Simulation summary

Calculations on tetragonal AgCuZr2 in P4mm with DFT (r2SCAN) yield a nearest-neighbour bond length d(Cu–Ag) of 2.77 Å, a nearest-neighbour bond length d(Zr–Cu) of 2.82 Å and a nearest-neighbour bond length d(Zr–Ag) of 2.87 Å. With Boltzmann equation in PET-MAD, on a structure that the potential relaxed and DFT didn't, we obtain for rhombohedral Y6Ba8OF32 in R3 (temperature: 300) a directionally averaged lattice contribution to the thermal conductivity at 300 K (MLFF + BTE) of 1.23 W m-1 K-1, a lattice thermal conductivity (LTC) along the highest-LTC direction, MLFF-based BTE, 300 K of 1.32 W m-1 K-1, a lattice thermal conductivity along the least conductive direction at 300 K (BTE, machine-learned potential) of 1.18 W m-1 K-1, an anisotropy factor κ_lat(max)/κ_lat(min) at T = 300 K from the BTE with MLIP force constants of 1.12, an isotropic average of κl at 300 K in the absence of isotopic disorder (MLFF-based Boltzmann transport calculation) of 1.23 W m-1 K-1 and a mode-averaged relative phonon linewidth ⟨Γ/ω⟩ (MLFF + BTE, 300 K) of 4.46 %. Calculations on rhombohedral CdPbNa2Cl6 in R3 with DFT (PBEsol) yield a lowest zone-center optical phonon frequency (negative if imaginary) of 59.04 cm^-1, an average ε∞ of 3.506, a n∞ (orientational average) of 1.873 and a birefringence Δn (ne − no) of 0.008. Calculations on rhombohedral In2Ti6Si2O49P12 in R-3 with DFT (r2SCAN) yield a B0 of 79 GPa. Calculations on tetragonal GaAl4Ni in P4/mmm with DFT (r2SCAN) yield a lowest zone-center optical phonon frequency (negative if imaginary) of 154.3 cm^-1. With r2SCAN+SOC, we obtain for n-type conduction in hexagonal Ga2CuAgO4 in P-6m2 (remark: The undoped crystal's own electrons and holes change the coefficient by 10 μV/K or more up to 10¹⁸ per cm³ at 600 K and up to 10¹⁹ at 900 K, and the second set's often at heavier doping and lower temperature too. Those values hang on the gap, and on giving electrons and holes the same relaxation time. r2SCAN usually makes a gap too narrow. HSE06 gives these bands a gap of 1.64 eV) a Seebeck coefficient α for a doping density of 1e+18/cm³ at 300 K of -400 uV/K, a Seebeck coefficient α for a doping density of 1e+19/cm³ at 300 K of -210 uV/K and a Seebeck coefficient α for a doping density of 1e+20/cm³ at 300 K of -67 uV/K. With DFT (PBEsol), we obtain for orthorhombic Co2Ni3Mn in Amm2 an E_f of 0.03 eV per atom. Calculations on La2RhAl3 in P63/mmc with DFT (r2SCAN) yield a real dielectric function ε1(633 nm) of 1.2 and an imaginary relative permittivity (2nk) at 633 nm of 25. With DFT (r2SCAN), we obtain for monoclinic VBiCs2O6 in P2_1/m a calculated density of 4.76 g/cm3, a signed distance to the hull of all other phases (positive above) of 129 meV/atom and a cohesive energy Ec of 4.33 eV per atom. With r2SCAN+rVV10, we obtain for monoclinic MnScLi2Se4 in P2/m a DOS near EF (about ±0.4 eV) of 0.230 states/eV per atom, a degree of spin polarisation around EF of 91.58 % and a maximum site-projected spin moment of 4.029 μ_B. With r2SCAN+SOC, we obtain for holes in HgSnSe in P3m1 (remark: The undoped crystal's own electrons and holes change the coefficient by 10 μV/K or more up to 10²⁰ per cm³ at 300 K, up to 10²¹ at 600 K and up to 10²¹ at 900 K, and the second set's often at heavier doping and lower temperature too. Those values, of which some even have their sign reversed, hang on the overlap, and on giving electrons and holes the same relaxation time. r2SCAN can close a real gap. HSE06 gives these bands no gap) a Seebeck coefficient α for a doping density of 1e+18/cm³ at 600 K of -25 uV/K, a Seebeck coefficient α for a doping density of 1e+19/cm³ at 600 K of -24 uV/K, a Seebeck coefficient α for a doping density of 1e+20/cm³ at 600 K of -16 uV/K and a Seebeck coefficient α for a doping density of 1e+21/cm³ at 600 K of 39 uV/K. Calculations on an oxygen vacancy (V_O) in rhombohedral WSrBa2O6 in R-3 with r2SCAN with HSE06 band edges (remark: further charges may be stable) yield a zero-phonon line (ZPL) for hole capture at q = +1 of 3.52 eV, a dFC (hole capture, initial charge state +1) of 0.89 eV, a mean phonon energy Eph for capture of a hole by the +1 charge state of 77 meV, a Huang–Rhys factor S (lower bound, hole capture, q = +1) of 11.6, a classical activation energy for non-radiative capture of a hole by the defect with charge +1 of 1.92 eV and an emission peak energy for radiative hole capture in charge state +1 of 2.62 eV. When MnCaSi2O6 (C2/c) is measured, the density is 3.6 g/cm³ (johannsenite). With r2SCAN+U, we obtain for monoclinic MnCaSi2O6 in C2/c an E above hull of 0.0 meV/atom and a calculated density of 3.55 g/cm3. Calculations on triclinic C12H18N2O3S in P-1 with r2SCAN+rVV10 yield an elastic tensor component C24 of -4.8 GPa, an elastic tensor component C25 of 1.6 GPa, an elastic tensor component C26 of -3.9 GPa, an elastic tensor component C34 of -1.8 GPa, an elastic tensor component C35 of -0.3 GPa and an elastic tensor component C36 of 0.9 GPa. With r2SCAN+U, we obtain for monoclinic MoPb2RbF8 in P2/m an E above hull of 46 meV/atom, a calculated density of 6.14 g/cm3 and a ΔHf (incl. SOC) of -2.634 eV per atom. Calculations on hexagonal PtTiGe in P-6m2 with r2SCAN+rVV10 (remark: doubtful) yield a ⟨vF⟩ of 2.763 10⁵ m/s.